Computed values

CoNiCu (space group P3m1) was studied in rSCAN, where its unit cell volume (Z = 1) equals 32.83 Å³.